Calculations on La3Fe2Si2N3 (I4/mmm) with r2SCAN meta-GGA yield a Re(ε) at 633 nm of 7.0 and an imaginary part of the dielectric function at 633 nm of 8.5.
With r2SCAN meta-GGA, we obtain for the (11-20) surface of SrPdWO6 (P312) (ending in O over O) a surface energy γ of 1.21 J/m2.